Simulation summary

r2SCAN predicts that IrCoMo2 (Pmm2) has an average Mo Bader charge of 0.63 e, an average Co Bader charge of -0.21 e and an average Ir Bader charge of -1.05 e.